First-principles data

Formula & Symmetry & Theory & Result \\
\hline
In2NCl2 & C2/m & r2SCAN+rVV10 & mean net atomic charge of In from Bader analysis 0.71 e; mean net atomic charge of N from Bader analysis -0.04 e; mean net atomic charge of Cl from Bader analysis -0.69 e \\
Ba4PtGa4 & P4_2/nmc & r2SCAN & mean net atomic charge of Ba from Bader analysis 1.08 e; mean net atomic charge of Pt from Bader analysis -1.43 e; mean net atomic charge of Ga from Bader analysis -0.72 e \\
Ti2VIr3 & Pmmm & r2SCAN & mean net atomic charge of Ti from Bader analysis 1.52 e; mean net atomic charge of V from Bader analysis 1.26 e; mean net atomic charge of Ir from Bader analysis -1.43 e \\
SrZn2Al4 & Cmmm & r2SCAN & mean net atomic charge of Sr from Bader analysis 1.33 e; mean net atomic charge of Zn from Bader analysis -1.07 e; mean net atomic charge of Al from Bader analysis 0.20 e \\
Rb2InNp3O12 & C2/m & r2SCAN+U & mean net atomic charge of Rb from Bader analysis 0.93 e; mean net atomic charge of In from Bader analysis 2.06 e; mean net atomic charge of Np from Bader analysis 2.91 e; mean net atomic charge of O from Bader analysis -1.05 e \\
Fr2LiEuCl6 & Fm-3m & r2SCAN+rVV10 & mean net atomic charge of Fr from Bader analysis 0.88 e; mean net atomic charge of Li from Bader analysis 0.92 e; mean net atomic charge of Eu from Bader analysis 1.99 e; mean net atomic charge of Cl from Bader analysis -0.78 e \\
C8H12Cl2N2O2 & P-1 & r2SCAN+rVV10 & mean net atomic charge of C from Bader analysis 0.57 e; mean net atomic charge of H from Bader analysis 0.09 e; mean net atomic charge of O from Bader analysis -1.24 e; mean net atomic charge of N from Bader analysis -1.28 e; mean net atomic charge of Cl from Bader analysis -0.28 e \\
ordered Mg1.5Zn3.5Au2 & C2/m & r2SCAN & mean net atomic charge of Mg from Bader analysis 1.60 e; mean net atomic charge of Au from Bader analysis -1.38 e; mean net atomic charge of Zn from Bader analysis 0.10 e \\
Rh3Pb2Se2 & R-3m & r2SCAN & mean net atomic charge of Rh from Bader analysis -0.16 e; mean net atomic charge of Pb from Bader analysis 0.69 e; mean net atomic charge of Se from Bader analysis -0.45 e \\
La6MgIn5 & Cmmm & r2SCAN & mean net atomic charge of La from Bader analysis 1.15 e; mean net atomic charge of Mg from Bader analysis -0.05 e; mean net atomic charge of In from Bader analysis -1.36 e \\
Hf2Zr8Ti & C2/m & r2SCAN & mean net atomic charge of Hf from Bader analysis 0.14 e; mean net atomic charge of Zr from Bader analysis -0.01 e; mean net atomic charge of Ti from Bader analysis -0.20 e \\
Pd15PtBi4 & P4/mmm & r2SCAN & mean net atomic charge of Pd from Bader analysis -0.16 e; mean net atomic charge of Pt from Bader analysis -0.31 e; mean net atomic charge of Bi from Bader analysis 0.69 e \\
KAgPuCl6 & P-31c & r2SCAN+U & mean net atomic charge of K from Bader analysis 0.89 e; mean net atomic charge of Ag from Bader analysis 0.65 e; mean net atomic charge of Pu from Bader analysis 2.31 e; mean net atomic charge of Cl from Bader analysis -0.64 e \\
Sc4Si2N & I4/mmm & r2SCAN & mean net atomic charge of Sc from Bader analysis 1.58 e; mean net atomic charge of Si from Bader analysis -2.18 e; mean net atomic charge of N from Bader analysis -1.95 e \\
Na3NpSb3Se8 & R-3m & r2SCAN+rVV10 & mean net atomic charge of Na from Bader analysis 0.85 e; mean net atomic charge of Np from Bader analysis 1.87 e; mean net atomic charge of Sb from Bader analysis 1.09 e; mean net atomic charge of Se from Bader analysis -0.96 e \\
HfPd4Al3 & R-3m & r2SCAN & mean net atomic charge of Hf from Bader analysis 1.77 e; mean net atomic charge of Pd from Bader analysis -1.65 e; mean net atomic charge of Al from Bader analysis 1.61 e \\
KCa2TcN4 & Pmn2_1 & r2SCAN & mean net atomic charge of K from Bader analysis 0.78 e; mean net atomic charge of Ca from Bader analysis 1.51 e; mean net atomic charge of Tc from Bader analysis 1.98 e; mean net atomic charge of N from Bader analysis -1.45 e \\
Pd2SbO6 & P4_2/mnm & r2SCAN & mean net atomic charge of Pd from Bader analysis 1.50 e; mean net atomic charge of Sb from Bader analysis 2.99 e; mean net atomic charge of O from Bader analysis -1.00 e \\
MgTa2Ir3 & P4/mmm & r2SCAN & mean net atomic charge of Mg from Bader analysis 1.61 e; mean net atomic charge of Ta from Bader analysis 1.48 e; mean net atomic charge of Ir from Bader analysis -1.52 e \\
SrAu2Sn & P63/mmc & r2SCAN & mean net atomic charge of Sr from Bader analysis 1.47 e; mean net atomic charge of Au from Bader analysis -0.88 e; mean net atomic charge of Sn from Bader analysis 0.30 e \\
C2H3KN10O3 & P2_1/c & r2SCAN+rVV10 & mean net atomic charge of K from Bader analysis 0.89 e; mean net atomic charge of C from Bader analysis 1.54 e; mean net atomic charge of O from Bader analysis -0.78 e; mean net atomic charge of N from Bader analysis -0.35 e; mean net atomic charge of H from Bader analysis 0.60 e \\
C12H18Au2CuN6 & P2_1 & r2SCAN+rVV10 & mean net atomic charge of Cu from Bader analysis 1.15 e; mean net atomic charge of Au from Bader analysis 0.31 e; mean net atomic charge of C from Bader analysis 0.40 e; mean net atomic charge of N from Bader analysis -1.31 e; mean net atomic charge of H from Bader analysis 0.07 e \\
La4Mg3Co2 & P2/m & r2SCAN & mean net atomic charge of La from Bader analysis 0.88 e; mean net atomic charge of Mg from Bader analysis -0.15 e; mean net atomic charge of Co from Bader analysis -1.53 e \\
Ti2Ta6W & P-3m1 & r2SCAN & mean net atomic charge of Ti from Bader analysis 1.00 e; mean net atomic charge of Ta from Bader analysis -0.18 e; mean net atomic charge of W from Bader analysis -0.94 e \\